First-principles data

[r2SCAN] SrCu2Sn (R-3m, No. 166): unit cell volume (hexagonal axes, 12 atoms) = 273.8 Å³, volume per atom = 22.82 Å³
[r2SCAN] Pt4NiCu5 (C2/m, No. 12): unit-cell volume (Z = 2) = 262.3 Å³
[PBEsol] TaNbMn (Ima2): unit cell volume = 186.3 Å³, number of atoms in the cell = 12, volume per atom = 15.52 Å³
[r2SCAN+rVV10] Sc2Se3 (Fddd): unit cell volume (Z = 16) = 1906 Å³
[HSE06] CdGa4As4Se (Cm, No. 8): cell volume (Z = 2) = 478.2 Å³, volume per atom = 23.91 Å³
[PBEsol] MgGeN2 (R-3m, No. 166): cell volume V (hexagonal axes) = 113.6 Å³, number of atoms in the cell = 12, volume per atom = 9.466 Å³
[r2SCAN] LaLuS3 (Pnma, No. 62): unit cell volume = 487.0 Å³, number of atoms in the cell = 20
[r2SCAN] Sr18NiTi6Si2O36 (Fmmm, No. 69): cell volume V = 3324 Å³, number of atoms in the cell = 252, volume per atom = 13.19 Å³
[MACE-MPA-0 (machine-learned potential)] Li4ZrO4 (Cmcm, No. 63): cell volume V (36 atoms) = 402.8 Å³
[PBEsol] MoRu2Cu (P4/mmm): unit cell volume = 53.82 Å³, number of formula units Z = 1, volume per atom = 13.46 Å³
[EAM (force field)] Au2Mg (P63/mmc, No. 194): volume of the unit cell (6 atoms) = 110.4 Å³
[PBEsol] Ga3AlN4 (P3m1, No. 156): volume of the unit cell = 89.11 Å³, number of formula units Z = 1
[vdW-DF2] NiH3 (R-3c): cell volume (hexagonal axes) = 192.1 Å³, number of atoms in the cell = 24
[r2SCAN] MnPo7O16 (C2, No. 5): conventional cell volume (Z = 4) = 1334 Å³
[PBEsol] In2CoNiSb2 (R3m, No. 160): volume of the conventional unit cell (hexagonal axes, 18 atoms) = 347.5 Å³, volume per atom = 19.31 Å³
[r2SCAN] TiNbNiSi2 (Cm): volume of the unit cell (30 atoms) = 431.4 Å³